DFT results

Sn4SeS3 (Cm, monoclinic), Cm ordering, 40% unlike pairs; r2SCAN0 (remark: doubtful: it includes the strain energy of another functional's geometry); energy per atom referenced to the Cm-ordered phase with 50% unlike pairs 0.723 meV/atom